LiCaTeI (space group P-3m1) / r2SCAN+rVV10 / cell volume (Z = 2): 253.5 Å³ / volume per atom: 31.69 Å³
CoMnF$_4$ (space group Cmm2, #35) / DFT (PBE) / unit-cell volume: 152.9 Å³ / number of formula units Z: 2
SnZrO$_4$ (space group I4$_1$md, #109) / DFT (PBEsol) / unit-cell volume: 300.6 Å³ / number of atoms in the cell: 24
CeRh6Si4 (space group P-6m2) / DFT (PBEsol) / cell volume (11 atoms): 157.6 Å³
InNb (space group I4/mmm, #139) / r2SCAN meta-GGA / unit cell volume (Z = 8): 341.0 Å³ / volume per atom: 21.31 Å³
Mg2YNbO6 (space group Cc) / DFT (PBE) / cell volume: 533.6 Å³ / number of formula units Z: 4
ordered Al$_{1.5}$Ga$_{0.5}$S$_2$Te (space group Cm, #8) / MS1 / unit cell volume: 526.2 Å³ / number of atoms in the cell: 20 / volume per atom: 26.31 Å³
IrLiRb$_2$Br$_6$ (space group P$\bar{3}$m1, #164) / vdW-DF2 / unit cell volume (10 atoms): 320.3 Å³ / volume per atom: 32.03 Å³
CaLi$_2$P$_2$O$_7$ (space group R32, #155) / r2SCAN meta-GGA / unit-cell volume (hexagonal axes, 36 atoms): 478.4 Å³
Cd4ZnSTeSe3 (space group No. 5) / Stillinger-Weber (force field) / unit cell volume: 1090 Å³ / number of formula units Z: 4
TiAg2 (space group P4/nmm) / r2SCAN meta-GGA / conventional cell volume: 103.0 Å³ / number of atoms in the cell: 6
AuIn$_3$Sr$_4$N$_4$ (space group I4mm, #107) / DFT (PBEsol) / cell volume V: 469.2 Å³ / number of atoms in the cell: 24
Y$_3$GeTe$_2$ (space group I4/mmm, #139) / r2SCAN meta-GGA / unit cell volume (Z = 2): 340.0 Å³
C2CdN2Se2 (space group P21/c) / rVV10 / volume of the unit cell: 287.1 Å³ / number of formula units Z: 2
BaIn2As2 (space group P63/mmc) / r2SCAN+rVV10 / conventional cell volume (10 atoms): 298.5 Å³
Ga$_2$Zr$_3$ (space group P4/mbm, #127) / PET-MAD-S 1.6 (machine-learned potential) / unit cell volume: 199.9 Å³ / number of formula units Z: 2
SnNiCoSc (space group F$\bar{4}$3m, #216) / r2SCAN meta-GGA / cell volume V (Z = 4): 243.2 Å³
cubic perovskite CsCaF3 (space group Pm-3m) / DFT (PBE) / volume of the unit cell (5 atoms): 95.74 Å³
MgTiN2 (space group P4/nmm) / r2SCAN meta-GGA / unit cell volume: 95.52 Å³ / number of atoms in the cell: 8
PdBa$_2$O$_3$ (space group Immm, #71) / DFT (PBEsol) / unit cell volume: 206.8 Å³ / number of atoms in the cell: 12
Al$_2$CoNb (space group I$\bar{4}$m2, #119) / MACE-MPA-0 (machine-learned potential) / unit cell volume: 117.8 Å³ / number of formula units Z: 2
Sr$_2$As$_2$O$_2$S$_3$ (space group C2/m, #12) / MACE-MPA-0 (machine-learned potential) / unit cell volume: 376.6 Å³ / number of formula units Z: 2
Ga$_2$CuNi$_3$Zr$_2$ (space group P3m1, #156) / DFT (PBEsol) / conventional cell volume (8 atoms): 114.7 Å³ / volume per atom: 14.33 Å³
bcc metallic silver / r2SCAN meta-GGA / cell volume (2 atoms): 35.06 Å³
CdLa$_2$Ge (space group Amm2, #38) / DFT (PBE) / conventional cell volume (Z = 2): 236.7 Å³
CsCl-type RhY / revPBE / volume of the conventional unit cell: 41.23 Å³ / number of formula units Z: 1 / volume per atom: 20.62 Å³
S (space group P3121) / PBE+D3(BJ) / cell volume: 71.52 Å³ / number of atoms in the cell: 3
VSe (space group P63/mmc) / DFT (PBEsol) (remark: not the ground state) / volume of the unit cell: 66.54 Å³ / number of atoms in the cell: 4
AlPt$_2$Sr$_2$ (space group Immm, #71) / DFT (PBE) / unit cell volume: 242.8 Å³ / number of formula units Z: 2 / volume per atom: 24.28 Å³
GaZn$_2$Ca$_3$ (space group P4/mmm, #123) / PET-OMAD-S (machine-learned potential) / unit-cell volume (6 atoms): 141.4 Å³
stannite copper manganese tin selenide (space group I$\bar{4}$2m, #121) / HSE06 hybrid DFT / unit cell volume (16 atoms): 386.6 Å³
platinum monogermanide (space group P6$_3$/mmc, #194) / DFT (PBEsol) / unit-cell volume: 67.79 Å³ / number of formula units Z: 2 / volume per atom: 16.95 Å³